DFT results

r2SCAN+U gives BaLaCoNbO₆ [P1] an average QTAIM charge of Ba of 1.57 e, an average QTAIM charge of La of 2.17 e, an average QTAIM charge of Co of 1.42 e, an average QTAIM charge of Nb of 2.80 e and an average QTAIM charge of O of -1.33 e.

DFT-r2SCAN gives La₃Mg₂Au₃Sn intermetallic [Amm2] (remark: metallic, and in good metals electrons carry most of the heat) a ratio of bulk to shear moduli (K/G) of 2.49, a compressional wave velocity of 3.48 km s⁻¹, a transverse wave speed cT of 1.78 km s⁻¹, an average sound speed v_avg of 1.99 km s⁻¹, a Debye temperature θD of 202 K and a minimum lattice thermal conductivity of 0.45 W/(m·K).

r2SCAN+rVV10 with HSE06 band edges gives monoclinic HfZrO₄(001) [ferroelectric hafnia (100)] grown on orthorhombic Ba₂ZnBi₂(010) a hole barrier from HfZrO₄ into Ba₂ZnBi₂ of -4.94 eV and an electron barrier from Ba₂ZnBi₂ into HfZrO₄ of 0.75 eV.

r2SCAN+rVV10 predicts that the (0001) facet of HfZr₂Se₆ (hafnium zirconium selenide) [P3̄m1] has a surface energy of 0.16 J m-2.